compound & symmetry & system & theory & remark & result \\
\hline
Cd$_{4}$OS$_{3}$ & #31 & N substituting for O (N$_\text{O}$) & DFT-HSE06 & - & E(0/-1) - E$_{VBM}$ 0.89 eV; E$_{CBM}$ - E(0/-1) 0.87 eV \\
AcBS$_{3}$ & #33 & - & DFT-r2SCAN & - & V$_{zz}$(Ac) 15.7 ×10²¹ V/m²; electric field gradient asymmetry η at the actinium nucleus 0.69; V$_{zz}$(B) 2.48 ×10²¹ V/m²; electric field gradient asymmetry η at the boron nucleus 0.09; size of the B NMR quadrupolar coupling C$_{Q}$ 2.43 MHz; highest B NQR frequency 1.22 MHz \\
Cd$_{5}$SeS$_{4}$ & #160 & - & r²SCAN and r²SCAN+rVV10 & - & optical dielectric constant 5.70; ionic dielectric constant 3.43; real part of the refractive index 2.39; birefringence δ 0.007; reflectance R (hν < E$_{g}$) 0.168; electronic polarizability α$_{e}$ 37.4 Å³ per formula unit \\
FrCu$_{2}$BrCl$_{2}$ & #11 & - & r²SCAN+rVV10 & - & electron effective mass 0.37 m0 \\
W2Be17 & R-3m & - & DFT-r2SCAN & - & volume per atom 8 A^3/atom \\
La$_{2}$Y & #164 & - & DFT-r2SCAN & - & magnetic moment per atom 0.3 μB per atom \\
AgCuHgSnS4 & I-4 & In substituting for Sn, 1 in 4 & DFT-r2SCAN & - & substitutional energy -0.3 eV \\
ordered Pt$_{2}$Ge$_{0.5}$Si$_{0.5}$ & #123 & - & DFT-HSE06 & - & average DOS within approximately ±0.2 eV of the Fermi level 0.197 states/eV per atom \\
LaNi$_{2}$Cu & #160 & - & DFT-r2SCAN & - & La 5d contribution to N(E$_{F}$) in states per eV per La atom 0.67; La 4f contribution to N(E$_{F}$) in states per eV per La atom 0.051; Ni 3d contribution to N(E$_{F}$) in states per eV per Ni atom 0.74; Cu 3d contribution to N(E$_{F}$) in states per eV per Cu atom 0.098 \\
SrO$_{2}$ & #62 & (010)-plane biaxial strain: +1.5% & HSE06+BSE & - & binding energy of the first direct exciton 2.767 eV \\
RbAlF$_{4}$ & #127 & free carriers (electrons) & HSE06+SOC & - & Seebeck coefficient at 300 K and a carrier concentration of 1e+18 cm⁻³ -403 μV/K; Seebeck coefficient at 300 K and a carrier concentration of 1e+19 cm⁻³ -212 μV/K; Seebeck coefficient at 300 K and a carrier concentration of 1e+20 cm⁻³ -68 μV/K \\
C$_{12}$H$_{10}$Cl$_{2}$HgN$_{2}$ & #2 & - & r²SCAN+rVV10 shifted to the HSE06 gap & - & refractive index in the long-wavelength limit 1.96; optical dielectric constant 3.86; index of refraction at 589 nm 2.10; birefringence Δn at long wavelengths 0.578; birefringence at a wavelength of 589 nm 0.793; lowest photon energy with direct absorption coefficient α$_{dir}$ ≥ 1 μm⁻¹ 2.95 eV \\
MnCr$_{2}$Se$_{6}$ & #12 & for T = 300 K & r²SCAN+rVV10 & - & frequency at 50% cumulative lattice thermal conductivity 50 1/cm; frequency at 90% cumulative lattice thermal conductivity 94 1/cm \\
Al$_{2}$B$_{2}$N$_{3}$As(010) slab & #8 & 5.3 Å thick & DFT-HSE06 & - & valence band maximum below the vacuum level 5.7 eV \\
Sn$_{3}$SbTe$_{4}$ & #139 & - & r²SCAN+rVV10 & - & G-modulus 15.4 GPa; E 41.8 GPa; negative ratio of transverse to axial strain 0.35; theoretical density 6.52 g/cc; modulus of hydrostatic compression 47.8 GPa; universal anisotropy index A^U 10 \\
melt-quenched amorphous ZTO (Sn:Zn = 59:41) & - & - & r²SCAN+rVV10 & a learned potential made the glass & density (d) 6.374 g/cc; E 122.618 GPa; mean cation coordination number 5.325; average nearest-neighbor bond length 2.050 angstrom; formation energy per atom -1.705 eV atom⁻¹ \\
Y$_{6}$RhAu$_{5}$ & #71 & - & DFT-r2SCAN & - & worst-axis resistivity scaling figure of merit ρ$_{0}$ × λ 16.4 ×10⁻¹⁶ Ω m² \\
AgAlO$_{2}$ & #156 & - & DFT-HSE06 & - & E$_{f}$ -2.0 eV atom⁻¹ \\
GaS$_{2}$ & #2 & free carriers (electrons) & r²SCAN+SOC & - & Seebeck coefficient at 600 K and a carrier concentration of 1e+18 cm⁻³ -565 μV/K; Seebeck coefficient at 600 K and a carrier concentration of 1e+19 cm⁻³ -370 μV/K; Seebeck coefficient at 600 K and a carrier concentration of 1e+20 cm⁻³ -200 μV/K; Seebeck coefficient at 600 K and a carrier concentration of 1e+21 cm⁻³ -73 μV/K \\
Ba$_{2}$Fe$_{2}$As$_{4}$O$_{11}$ & #140 & - & r²SCAN+U & - & band-gap shift per unit pressure 35.8 meV/GPa; theoretical band gap volume deformation potential -2.10 eV; theoretical rate of change of the minimum vertical gap with the natural logarithm of volume -2.01 eV; volume scaling exponent of the magnetic moment 0.05; modulus of hydrostatic compression 58.6 GPa \\
ScHfIr & Pnma & - & DFT-r2SCAN & - & density of states at the Fermi energy 0.88 per eV per atom \\
MgZnSn2 & P4/mmm & - & DFT-r2SCAN & - & Mg–Sn nearest-neighbor distance 3.11 angstrom; Zn–Sn nearest-neighbor distance 3.11 angstrom \\
Li4PtGaO6 & C2 & - & DFT-r2SCAN & - & absolute value of the spin moment μ$_{S}$ at the Pt site (SOC included) 0.24 Bohr magnetons; net spin magnetic moment including spin–orbit interaction 0.73 μB per formula unit \\
ordered AgBSe$_{0.5}$S$_{1.5}$ & #5 & Be substituting for B (Be$_\text{B}$), at the allowed chemical potentials that minimize its formation energy & r²SCAN with HSE06 band edges & - & formation energy in the 0 charge state with the Fermi level at the valence band maximum 0.70 eV; formation energy in the -1 charge state with the Fermi level at the valence band maximum 0.88 eV \\